DFT results

r2SCAN gives PdAgZn₂ in P2/m, monoclinic a volume of the conventional unit cell (Z = 2) of 117.8 Å³.
r2SCAN predicts that ScNiAs in F4̄3m, cubic has a cell volume (Z = 4) of 194.4 Å³ and a volume per atom of 16.20 Å³.
LDA predicts that Pb₂TiVO₆ in Pmm2, orthorhombic has a conventional cell volume (10 atoms) of 113.9 Å³.
MS2 gives Al4CN2Se in I-42m a cell volume V of 210.6 Å³, a number of formula units Z of 2 and a volume per atom of 13.16 Å³.
r2SCAN predicts that Pd20In4B3 in P-3m1 has a conventional cell volume (Z = 1) of 400.7 Å³.
MACE-MPA-0 (machine-learned potential) gives Pb₂TiSnO₆ in P4/mmm, tetragonal a cell volume (10 atoms) of 132.4 Å³.
r2SCAN+rVV10 gives SnTe in R3̄m, rhombohedral a volume of the unit cell (hexagonal axes, Z = 6) of 403.7 Å³ and a volume per atom of 33.64 Å³.
r2SCAN gives CuGa₂SbTe₂ in I4̄m2, tetragonal a cell volume V of 334.3 Å³ and a number of formula units Z of 2.
r2SCAN+rVV10 predicts that Cs4Au2(CN)Cl in R3m has a cell volume V (hexagonal axes, 27 atoms) of 875.3 Å³.
MACE-MPA-0 (machine-learned potential) gives Zr₆FeAl₂ in P6̄2m, hexagonal a unit-cell volume of 180.2 Å³, a number of formula units Z of 1 and a volume per atom of 20.02 Å³.
PBEsol predicts that Li₂AgPO₄ in I4̄2m, tetragonal has a unit cell volume of 172.7 Å³, a number of formula units Z of 2 and a volume per atom of 10.79 Å³.
r2SCAN gives Ti₂NbSi in P4₂/n, tetragonal a cell volume (Z = 8) of 523.8 Å³.
PBEsol predicts that Cs2Na2OI2 in I4/mmm has a unit cell volume of 476.5 Å³ and a number of atoms in the cell of 14.
r2SCAN+D4 predicts that Al2PSb in R-3m has a unit cell volume (hexagonal axes) of 231.6 Å³ and a number of formula units Z of 3.
r2SCAN gives Fe₃Ti₂Si in P3̄m1, trigonal a cell volume (Z = 1) of 70.46 Å³.
r2SCAN predicts that MgAu₅Sn in P4/mmm, tetragonal has a unit cell volume of 135.6 Å³ and a number of atoms in the cell of 7.